Simulation summary

1. orthorhombic W$_{3}$Sc$_{2}$O$_{12}$, native tungsten interstitial (W$_{\mathrm{i}}$): r2SCAN with HSE06 band edges (remark: further charges may be stable) no. of unpaired electrons for defect charge -1 1
2. CaV2O6 (C2/m), Li on Ca's site: r2SCAN with HSE06 band edges (remark: further charges may be stable) no. of unpaired electrons for defect charge 0 1, no. of unpaired electrons for defect charge -1 0.00
3. Ba5Si2N6 (P212121), interstitial Ba: r2SCAN with HSE06 band edges no. of unpaired electrons for defect charge +2 0.00, no. of unpaired electrons for defect charge +1 1, no. of unpaired electrons for defect charge 0 0.00
4. GaY$_{3}$S$_{6}$ (Cmc2$_{1}$, No. 36), magnesium at the gallium position (Mg$_{\mathrm{Ga}}$): r2SCAN with HSE06 band edges no. of unpaired electrons for defect charge +1 0.00, no. of unpaired electrons for defect charge 0 1, no. of unpaired electrons for defect charge -1 0.00
5. alpha-quartz GeO2 (P3121), S on O's site: r2SCAN with HSE06 band edges (remark: further charges may be stable) no. of unpaired electrons for defect charge +4 0.00, no. of unpaired electrons for defect charge +3 1, no. of unpaired electrons for defect charge +1 1, no. of unpaired electrons for defect charge 0 0.00
6. ordered CdTe$_{0.875}$Se$_{0.125}$ (F-43m, No. 216), vacancy on the cadmium sublattice (V$_{\mathrm{Cd}}$), 16e site (0.62, 0.62, 0.62): r2SCAN+rVV10 with HSE06 band edges no. of unpaired electrons for defect charge +2 0.00, no. of unpaired electrons for defect charge 0 0.00, no. of unpaired electrons for defect charge -1 1, no. of unpaired electrons for defect charge -2 0.00
7. BaSb$_{2}$O$_{6}$ (P-31m, No. 162), vacancy on the antimony sublattice (V$_{\mathrm{Sb}}$): r2SCAN with HSE06 band edges no. of unpaired electrons for defect charge +1 0.00, no. of unpaired electrons for defect charge 0 1, no. of unpaired electrons for defect charge -1 0.00, no. of unpaired electrons for defect charge -2 1, no. of unpaired electrons for defect charge -3 0.00, no. of unpaired electrons for defect charge -4 1
8. In$_{2}$Ra$_{2}$O$_{5}$ (Ima2, No. 46), magnesium at the indium position (Mg$_{\mathrm{In}}$), 4b site (0.25, 0.56, 0.02): r2SCAN with HSE06 band edges (remark: further charges may be stable) no. of unpaired electrons for defect charge 0 1, no. of unpaired electrons for defect charge -1 0.00
9. chalcopyrite Ga2AsP (I-42d), interstitial As: r2SCAN with HSE06 band edges no. of unpaired electrons for defect charge +1 0.00, no. of unpaired electrons for defect charge 0 1, no. of unpaired electrons for defect charge -1 0.00
10. Sr2MgUO6 (P21/c), O vacancy, site 4e at 0.18 0.21 0.46: r2SCAN with HSE06 band edges (remark: further charges may be stable) no. of unpaired electrons for defect charge +2 0.00, no. of unpaired electrons for defect charge +1 1
11. Be$_{3}$ZnRbF$_{9}$ (P-6c2, No. 188), vacancy on the fluorine sublattice (V$_{\mathrm{F}}$), Wyckoff 12l, x/a = 0.08, y/b = 0.42, z/c = 0.12: r2SCAN with HSE06 band edges no. of unpaired electrons for defect charge +1 0.00, no. of unpaired electrons for defect charge 0 1, no. of unpaired electrons for defect charge -1 0.00
12. LaInS3 (Pnma), Zr on La's site: r2SCAN with HSE06 band edges (remark: further charges may be stable) no. of unpaired electrons for defect charge +2 1, no. of unpaired electrons for defect charge +1 0.00, no. of unpaired electrons for defect charge -1 0.00
13. SnBiSbO$_{6}$ (P-31c, No. 163), fluorine at the oxygen position (F$_{\mathrm{O}}$): r2SCAN with HSE06 band edges no. of unpaired electrons for defect charge +1 0.00, no. of unpaired electrons for defect charge 0 1, no. of unpaired electrons for defect charge -1 0.00
14. CuAu-type InCuS$_{2}$, nitrogen at the sulfur position (N$_{\mathrm{S}}$): r2SCAN with HSE06 band edges no. of unpaired electrons for defect charge 0 1, no. of unpaired electrons for defect charge -1 0.00
15. BaZnBO$_{3}$F (P-6, No. 174), chlorine at the oxygen position (Cl$_{\mathrm{O}}$): r2SCAN with HSE06 band edges no. of unpaired electrons for defect charge +1 0.00, no. of unpaired electrons for defect charge 0 1, no. of unpaired electrons for defect charge -1 0.00
16. TiSrO$_{3}$ (P4mm, No. 99), strontium antisite on the titanium site (Sr$_{\mathrm{Ti}}$): r2SCAN with HSE06 band edges (remark: further charges may be stable; By its imaginary polar vibration the perfect crystal would distort at 0 K, and these numbers are for the undistorted form) no. of unpaired electrons for defect charge -1 1, no. of unpaired electrons for defect charge -2 0.00